Compound; Space group; System; Functional; Remark; Result
(010)-oriented BaCaZn surface; C2/m, no. 12; film 4.4 angstroms in thickness; HSEsol; -; work function φ 2.49 eV
C12H10CdN2O8; P2/c; -; r²SCAN+rVV10; -; "elastic tensor component C44 11.6 GPa; elastic tensor component C55 13.5 GPa; elastic tensor component C66 13.9 GPa; elastic tensor component C15 9.0 GPa; elastic tensor component C25 5.4 GPa; elastic tensor component C35 -7.3 GPa"
La4CoBi2; I4/mmm, no. 139; -; r²SCAN+rVV10; -; hydrostatic bulk modulus 55.6 GPa
h-boron nitride; P63/mmc, no. 194; Mg-on-B substitution next to a Mg-on-B substitution (Mg_B–Mg_B); r2SCAN; "the host may rearrange around Mg_B–Mg_B(+1); Mg_B–Mg_B can rearrange into a lower defect"; binding energy (> 0 is attractive) for Mg_B⁰ + Mg_B⁺ ⇌ (Mg_B-Mg_B)⁺ 2.43 eV
HfO2; -; B migration by the interstitial mechanism, polar orthorhombic, charge -1; RPA+ on HSE06's orbitals; this method missed its lab check; migration energy E_m parallel to [1 0 0] 1.19 eV
Ta3Ga2; P4/mbm, no. 127; holes; r²SCAN+SOC; The undoped crystal's own electrons and holes change the coefficient by 10 μV/K or more up to 10²¹ per cm³ at 300 K, up to 10²¹ at 600 K and up to 10²¹ at 900 K, and the second set's often at heavier doping and lower temperature too. Those values hang on the overlap, and on giving electrons and holes the same relaxation time. HSE06 gives these bands no gap; "S at carrier concentration 1e+18 cm⁻³ and T = 900 K 24 μV/K; S at carrier concentration 1e+19 cm⁻³ and T = 900 K 24 μV/K; S at carrier concentration 1e+20 cm⁻³ and T = 900 K 24 μV/K; S at carrier concentration 1e+21 cm⁻³ and T = 900 K 22 μV/K"
MgTi5; P-6m2, no. 187; under 10 GPa; MS-PBEl; -; calculated E_gap 0.00 eV
ZrGeTe4(010) on a CuInSe2(110) substrate; -; -; r²SCAN+rVV10; -; "work of separation per unit area 0.292 J/m2; minimum interfacial distance 3.02 Å; interface dipole potential step ΔV -0.479 eV"